First-principles data

When Cs2PdIrO4 in Amm2 is calculated with DFT (r2SCAN), the ΔE_hull is 26 meV per atom, the cohesive energy is 4.10 eV/atom, the density ρ is 5.32 g/cm3 and the formation enthalpy with spin-orbit coupling is -1.105 eV/atom.

When CsNaSiH6 in P312 is calculated with DFT (r2SCAN), the ΔE_hull is 51 meV per atom, the cohesive energy is 2.43 eV/atom and the density ρ is 2.18 g/cm3.

We ran DFT (r2SCAN) on Tl₂Rb₃CsF₆ in C2/m and found that its ΔE_hull is 26 meV per atom, its cohesive energy is 3.54 eV/atom, its density ρ is 5.50 g/cm3 and its formation enthalpy with spin-orbit coupling is -2.483 eV/atom.

When NbEuRa₂O₆ in Fm3̄m is calculated with DFT (r2SCAN), the ΔE_hull is 0.0 meV per atom, the cohesive energy is 5.99 eV/atom and the density ρ is 8.23 g/cm3.

When GaCeBa₂S₅ in Cmc2₁ is calculated with r2SCAN+rVV10, the ΔE_hull is 27 meV per atom, the cohesive energy is 5.06 eV/atom and the density ρ is 4.42 g/cm3.

When Np₃BiRb₄S₈ in R3̄m is calculated with r2SCAN+rVV10, the ΔE_hull is 0.0 meV per atom, the cohesive energy is 4.51 eV/atom, the density ρ is 5.51 g/cm3 and the formation enthalpy with spin-orbit coupling is -1.623 eV/atom.

We ran DFT (r2SCAN) on Ga₂SeS₂ in Imm2 and found that its ΔE_hull is 15 meV per atom, its cohesive energy is 3.59 eV/atom and its density ρ is 4.09 g/cm3.

When V₂ZnTe₂O₁₀ in P1̄ is calculated with DFT (r2SCAN), the ΔE_hull is 0.0 meV per atom, the cohesive energy is 4.75 eV/atom, the density ρ is 5.35 g/cm3 and the formation enthalpy with spin-orbit coupling is -1.821 eV/atom.

We ran DFT (r2SCAN) on NaLi2Np3S6 in C2/m and found that its ΔE_hull is 25 meV per atom, its cohesive energy is 4.82 eV/atom, its density ρ is 5.77 g/cm3 and its formation enthalpy with spin-orbit coupling is -1.857 eV/atom.

We ran r2SCAN+rVV10 on CdSrK₂P₂ in Pmc2₁ and found that its ΔE_hull is 0.0 meV per atom, its cohesive energy is 2.78 eV/atom and its density ρ is 3.55 g/cm3.

We ran r2SCAN+rVV10 on GaAuCd₂Te₄ in I4̄2m and found that its ΔE_hull is 42 meV per atom, its cohesive energy is 2.80 eV/atom, its density ρ is 6.51 g/cm3 and its formation enthalpy with spin-orbit coupling is -0.345 eV/atom.

When CuPt-ordered GaInP₂ in R3m is calculated with DFT (r2SCAN), the ΔE_hull is 42 meV per atom, the cohesive energy is 3.41 eV/atom and the density ρ is 4.45 g/cm3.

We ran r2SCAN+rVV10 on ScHo₂Na₃Te₆ in C2/m (remark: 4f levels left out) and found that its ΔE_hull is 4 meV per atom, its density ρ is 5.59 g/cm3 and its formation enthalpy with spin-orbit coupling is -1.493 eV/atom.

We ran r2SCAN+rVV10 on C₁₀H₁₂N₄O₃ in P2₁ and found that its ΔE_hull is 265 meV per atom, its cohesive energy is 4.78 eV/atom and its density ρ is 1.63 g/cm3.

We ran r2SCAN+rVV10 on Ag₄BaBr₆ in I4̄2m and found that its ΔE_hull is 60 meV per atom, its cohesive energy is 3.12 eV/atom and its density ρ is 5.26 g/cm3.

When Na2SnGe2O6(OH)2 in P-1 is calculated with DFT (r2SCAN), the ΔE_hull is 0.0 meV per atom, the cohesive energy is 4.46 eV/atom, the density ρ is 4.15 g/cm3 and the formation enthalpy with spin-orbit coupling is -1.758 eV/atom. When it is measured, the density is 4.24 g/cm³ (single crystal, X-ray density).